Calculated properties

rhombohedral Co7Ta6 (R-3m) was studied in EAM (force field), where its conventional cell volume (hexagonal axes, 39 atoms) equals 545.2 Å³.
Within r²SCAN+rVV10, monoclinic C2H9AgN2O2 (P21/c) is found to have a conventional cell volume of 549.1 Å³ and a number of atoms in the cell of 64.
Within r²SCAN+rVV10, monoclinic BaCl8Ga2 (P2/c) is found to have a conventional cell volume (Z = 2) of 651.0 Å³.
cubic MgO6Sr2U (Fm-3m) was studied in HSE12s, where its conventional cell volume equals 544.9 Å³ and its number of formula units Z equals 4.
Within PET-OMat-S (machine-learned potential), cubic AsNa (F-43m) is found to have a conventional cell volume (Z = 4) of 316.5 Å³.
Within MACE-MPA-0 (machine-learned potential), tetragonal AlIr2TiY (I-4m2) is found to have a conventional cell volume of 186.4 Å³, a number of formula units Z of 2 and a volume per atom of 18.64 Å³.
Within HSE12, CsKBr2 (R-3m) is found to have a conventional cell volume (hexagonal axes) of 513.5 Å³ and a number of formula units Z of 3.
Within MACE-MPA-0 (machine-learned potential), orthorhombic AgCu3O4 (Fmmm) is found to have a conventional cell volume (32 atoms) of 386.5 Å³ and a volume per atom of 12.08 Å³.
trigonal F6NiPb2 (P-3m1) was studied in HSE06, where its conventional cell volume (9 atoms) equals 121.0 Å³.
Within r²SCAN+SOC, HfZn5 (Cmmm) is found to have a conventional cell volume (12 atoms) of 184.1 Å³ and a volume per atom of 15.34 Å³.
beta-Cs2O4S was studied in optB88-vdW, where its conventional cell volume (Z = 4) equals 559.4 Å³.
tetragonal CdPPt5 (P4/mmm) was studied in r2SCAN, where its conventional cell volume (7 atoms) equals 109.9 Å³.